tetragonal Rb2K2SI2 [#139] | r²SCAN+rVV10 | electron mass (in the ab plane): 0.39 m_e | electron mass (along c): 0.44 m_e
rhombohedral FeZn3 [#166] | r2SCAN | density: 7.95 g/cm³ | energy above competing phases: 37 meV/atom | cohesive energy: 2.26 eV/atom | states at Fermi level: 0.30 per eV per atom
tetragonal Cd12Ge17B8O58 [#81] | rVV10 | formation energy: -1.79 eV/atom
SrAgI2Br [C2] | r2SCAN | lowest optical phonon at the zone centre (negative if imaginary): 14.03 cm⁻¹ | mean electronic relative permittivity: 3.899 | long-wavelength refractive index (mean over directions): 1.975
ZrTa2Al4 [I4/mmm] | EAM (force field) | lowest optical phonon at the zone centre (negative if imaginary): 57.08 cm⁻¹
hexagonal LaMgGa [#189] | r2SCAN | plasmonic quality −ε1/ε2 at 633 nm: 0.19 | sunlight absorbed by an opaque piece: 39 % | daylight through a 10 nm film: 18 % | width of hyperbolic range: 0.00 eV | mean interband ε2 from 800 to 2500 nm: 37
Ag2HgGeSeS3 [Cm] | r2SCAN | electronic permittivity: 8.50 | ionic permittivity: 6.30 | refractive index: 2.92 | birefringence: 0.132 | reflectance below the gap: 0.239 | electronic polarisability: 32.6 Å³ per formula unit
tetragonal Hf2GaSb3 [#115] | r2SCAN | unscreened plasma energy of free electrons: 4.12 eV | least unscreened plasma energy over polarisations: 2.13 eV | lowest plasmon: 17.14 eV | sunlight absorbed by an opaque piece: 50 % | daylight through a 10 nm film: 28 % | width of hyperbolic range: 0.00 eV
tetragonal HfZrN2 [#123] | r2SCAN (remark: the crystal is unstable) | energy given off on taking up solid Al: 0.43 eV per Al atom
ScRh3Ga2 [Cmmm] | r2SCAN | states at the Fermi level per eV per atom of its element (Sc 3d): 0.21 | states at the Fermi level per eV per atom of its element (Rh 4d): 0.37 | states at the Fermi level per eV per atom of its element (Ga 4s): 0.019 | states at the Fermi level per eV per atom of its element (Ga 4p): 0.18
PtSi(100) on SrO(100) | r²SCAN+rVV10 (remark: this method failed a lab check: work of separation) | work of separation: 2.21 J/m²
tetragonal La2GaAl7 [#99], Y(La) (next to 12 Al and 4 Ga), 1 in 8 | r2SCAN | density of states within about 0.4 eV of the Fermi level: 0.432 states/eV per atom
monoclinic SrZnSb [#12] | r²SCAN+rVV10 | shear modulus: 20.4 GPa | Young's modulus: 52.9 GPa | Poisson ratio: 0.29 | density: 5.22 g/cm³ | hydrostatic bulk modulus: 42.0 GPa | universal anisotropy index: 1.6
TaS3(10-1) on Ni3Si(110) | r²SCAN+rVV10 | work of separation: 2.12 J/m² | shortest distance across: 2.11 Å | contact potential: 0.41 eV
triclinic MgAl2SeS2Te [#1] | r2SCAN (remark: doubtful) | hole mass (harmonic mean over directions): 1.097 m_e
K4AgU3S8 [R-3m] | r²SCAN+rVV10 | magnetisation: 0.20 T | spin polarisation at Fermi level: 100 %